Simulation summary

La5Rh2Ga (I4/mcm) | DFT-r2SCAN | total magnetic moment per formula unit: 1.23 μB